DFT results

[PBEsol] ZnPt₅ [C2/m]: Debye characteristic temperature from elastic data = 278.2 K
[SevenNet-l3i5+D3(BJ) (machine-learned potential)] YNbO₄ (yttrium niobate) [P2/c]: Debye characteristic temperature from elastic data = 482.6 K
[MACE-MPA-0 (machine-learned potential)] SnZrCa₂P₄ [P2/m]: Debye characteristic temperature from elastic data = 359.4 K
[PBEsol] AuCa₂Ge₂ [C2/m]: Debye characteristic temperature from elastic data = 298.6 K
[PBEsol] W2SnP [P4mm]: Debye characteristic temperature from elastic data = 387.9 K
[PBEsol] AlPd₂ [C2/m]: Debye characteristic temperature from elastic data = 348.6 K
[r2SCAN] HgZn₂S₃ [Cmc2₁]: Debye characteristic temperature from elastic data = 267.1 K
[PBEsol] FeB-type hafnium monosilicide: Debye characteristic temperature from elastic data = 406.9 K